| Crystal | Space group | Functional | Result |
|---|---|---|---|
| Y2HfNbSi2 | P-4m2, no. 115 | OFR2 | cell volume V (Z = 1) 127.1 Å³ |
| LuSe3 | Cmcm | r²SCAN+D3(BJ) | cell volume V 354.5 Å³; number of formula units Z 4 |